Computed values

Crystal  Space group  Method  Remark  Result
barium hexafluoronickelate(IV)  R-3m, no. 166  DFT-PBEsol  -  mean atomic volume 13.3 Å3/atom
Zn3InGaO6  R3m, no. 160  DFT-r2SCAN  -  ΔH_f -1.79 eV/atom
LaCd (100) (Pm-3m) grown on antimony selenide (100) (Pnma)  -  r2SCAN+rVV10  -  shortest film–substrate distance 2.85 angstrom; interface dipole -2.17 eV
Ga3Al2N2P3  R3m  DFT-r2SCAN  -  ΔH_f -0.42 eV/atom
MgPd4Sn3  I4/mmm, no. 139  DFT-r2SCAN  -  reflectance (λ = 450 nm) 48 %; reflectance (λ = 550 nm) 56 %; reflectance (λ = 633 nm) 65 %; reflectance (λ = 650 nm) 68 %
SrTiN2  P4/nmm  r2SCAN with spin–orbit coupling  The undoped crystal's own electrons and holes change the coefficient by 10 μV/K or more up to 10¹⁸ per cm³ at 900 K, and the second set's often at heavier doping and lower temperature too. Those values hang on the gap, and on giving electrons and holes the same relaxation time. r2SCAN usually makes a gap too narrow. HSE06 gives these bands a gap of 1.94 eV  intrinsic thermopower at 600 K with a scattering rate proportional to the density of states -889 μV K⁻¹; intrinsic thermopower at 900 K with a scattering rate proportional to the density of states -641 μV K⁻¹
CdAlAsSe  R3m, no. 160  r2SCAN+rVV10  -  E above hull 11 meV per atom; cohesive energy per atom 3.37 eV/atom; mass density 4.85 g cm⁻³
Cu3NbTe2Se2  Cmm2, no. 35  r2SCAN+rVV10  -  mean atomic volume 23.9 Å3/atom
CsCaICl2  P4/mmm, no. 123  DFT-HSE06  -  calculated band gap 5.86 eV
SrAu2SnSe4  I222, no. 23  r2SCAN+rVV10 and r2SCAN  -  single-crystal elastic constant C11 69.3 GPa; single-crystal elastic constant C12 17.1 GPa; single-crystal elastic constant C13 31.0 GPa; single-crystal elastic constant C22 47.4 GPa; single-crystal elastic constant C23 21.9 GPa; single-crystal elastic constant C33 32.7 GPa
K2HSI  P21/m  DFT-PBEsol  -  calculated minimum direct band gap 3.433 eV
Ca7Sn3N2  Cmmm, no. 65  DFT-HSE06  -  calculated band gap 0.00 eV